* Li₄TeSeO₈ [P222₁]: DFT-PBEsol unit cell volume 289.4 Å³, number of atoms in the cell 28
* Nb₃FeCu [Fmmm]: DFT-PBEsol unit cell volume (40 atoms) 621.6 Å³, volume per atom 15.54 Å³
* Tb4As3S [I4/mmm]: DFT-r2SCAN unit cell volume 383.2 Å³, number of atoms in the cell 16, volume per atom 23.95 Å³
* Rb₂TlYCl₆ [P2₁/c]: r2SCAN+rVV10 unit cell volume 645.2 Å³, number of formula units Z 2
* Al₆P₂AsSb₃ [Pmm2]: PBE+D4 unit cell volume (Z = 1) 298.5 Å³
* SrYAu₂Zn₂ [P3̄m1]: DFT-r2SCAN unit cell volume (Z = 1) 137.4 Å³
* Ru2Sb3 [R-3c]: HSE12 unit cell volume (hexagonal axes) 631.7 Å³, number of atoms in the cell 30, volume per atom 21.06 Å³
* Zr₂RuHg [P4/mmm]: DFT-r2SCAN unit cell volume 77.91 Å³, number of formula units Z 1
* NbZn2 [Fd-3m]: DFT-PBEsol unit cell volume 346.6 Å³, number of formula units Z 8
* Ta₂MoWC₃ [R3m]: PET-OMat-S (machine-learned potential) unit cell volume (hexagonal axes, 21 atoms) 249.9 Å³
* AuGeAs [P3m1]: DFT-PBEsol unit cell volume (Z = 1) 56.19 Å³
* CaCuPN [P4/nmm]: HSE03 unit cell volume (8 atoms) 115.1 Å³
* barium pernitride (BaN₂) [Pa3̄]: DFT-PBE unit cell volume 248.2 Å³, number of formula units Z 4
* YInTe₂ [R3̄m]: DFT-HSE06 unit cell volume (hexagonal axes, 12 atoms) 410.0 Å³
* D03 Cu₃Sn: PET-OMat-S (machine-learned potential) unit cell volume 232.7 Å³, number of formula units Z 4
* K₂BO₂(OH) [Pnma]: DFT-r2SCAN unit cell volume (28 atoms) 397.0 Å³, volume per atom 14.18 Å³
* KAgO₂ [C2/m]: MS-PBEl unit cell volume (Z = 2) 140.6 Å³
* hexagonal Sc₃In: r2SCANh unit cell volume (Z = 2) 185.0 Å³
* NaTi2O4 [P21/m]: r2SCAN+U unit cell volume (Z = 2) 174.6 Å³, volume per atom 12.47 Å³
* Rb₂CuCl₃ [I4/mmm]: SCAN unit cell volume (12 atoms) 353.1 Å³
* ZnHgTe₂ [P4̄m2]: Stillinger-Weber (force field) unit cell volume 123.7 Å³, number of formula units Z 1
* HfTiGaSi2 [Cm]: DFT-PBEsol unit cell volume 156.8 Å³, number of atoms in the cell 10, volume per atom 15.68 Å³
* Ir₂CuAl₄ [R3̄m]: r2SCAN+rVV10+SOC unit cell volume (hexagonal axes) 304.6 Å³, number of formula units Z 3
* cubic strontium chloride: r2SCAN+rVV10 unit cell volume 335.6 Å³, number of formula units Z 4